First-principles data

Within r²SCAN+U, orthorhombic VMnSbO6 (#60) (300 K) is found to have a lattice thermal conductivity of 7.6 W/m·K, a monoisotopic lattice thermal conductivity of 7.6 W/m·K, a phonon thermal conductivity for a grain size of 100 nm of 5.1 W/m·K, a lattice thermal diffusivity (D_lat) of 2.8 mm²/s, a constant-volume volumetric heat capacity ρc_v of 2.75 MJ/(m³ K) and a heat-capacity-weighted anharmonic phonon linewidth as a percentage of frequency of 1.3.

Within DFT (r2SCAN), orthorhombic Sn3O4 (#55) (600 K) is found to have a lattice thermal conductivity of 3.0 W/m·K, a monoisotopic lattice thermal conductivity of 3.0 W/m·K, a phonon thermal conductivity for a grain size of 100 nm of 2.5 W/m·K, a lattice thermal diffusivity (D_lat) of 1.3 mm²/s, a constant-volume volumetric heat capacity ρc_v of 2.38 MJ/(m³ K) and a heat-capacity-weighted anharmonic phonon linewidth as a percentage of frequency of 5.2.

Within r²SCAN+rVV10, orthorhombic Sr3P4 (#43) (600 K) is found to have a lattice thermal conductivity along the a axis of 1.4 W/m·K, a κ_ph ∥ b of 1.2 W/m·K and a c-axis phonon thermal conductivity k_ph of 1.5 W/m·K.

Within r²SCAN+rVV10, Ba5PtSe4 (I4/mmm) (at 600 K) is found to have a lattice thermal conductivity along the a axis of 2.2 W/m·K, a κ_ph ∥ b of 2.2 W/m·K and a c-axis phonon thermal conductivity k_ph of 1.1 W/m·K.

monoclinic Sr4Te3Se (#13) (300 K) was studied in r²SCAN+rVV10, where its lattice thermal conductivity equals 5.4 W/m·K, its monoisotopic lattice thermal conductivity equals 5.5 W/m·K, its phonon thermal conductivity for a grain size of 100 nm equals 3.6 W/m·K, its lattice thermal diffusivity (D_lat) equals 4.7 mm²/s, its constant-volume volumetric heat capacity ρc_v equals 1.15 MJ/(m³ K) and its heat-capacity-weighted anharmonic phonon linewidth as a percentage of frequency equals 1.0.

hexagonal Y3NaSiS7 (#173) (600 K) was studied in DFT (r2SCAN), where its lattice thermal conductivity equals 1.2 W/m·K, its monoisotopic lattice thermal conductivity equals 1.2 W/m·K, its phonon thermal conductivity for a grain size of 100 nm equals 1.0 W/m·K, its lattice thermal diffusivity (D_lat) equals 0.60 mm²/s, its constant-volume volumetric heat capacity ρc_v equals 1.96 MJ/(m³ K) and its heat-capacity-weighted anharmonic phonon linewidth as a percentage of frequency equals 3.9.

hexagonal Sn3Sr2O8 (#186) (300 K) was studied in DFT (r2SCAN), where its lattice thermal conductivity along the a axis equals 5.2 W/m·K, its κ_ph ∥ b equals 5.2 W/m·K and its c-axis phonon thermal conductivity k_ph equals 4.0 W/m·K.

Within r²SCAN+rVV10, orthorhombic NbAgRb2S4 (#70) (300 K) is found to have a lattice thermal conductivity of 0.45 W/m·K, a monoisotopic lattice thermal conductivity of 0.46 W/m·K, a phonon thermal conductivity for a grain size of 100 nm of 0.41 W/m·K, a lattice thermal diffusivity (D_lat) of 0.34 mm²/s, a constant-volume volumetric heat capacity ρc_v of 1.32 MJ/(m³ K) and a heat-capacity-weighted anharmonic phonon linewidth as a percentage of frequency of 7.9.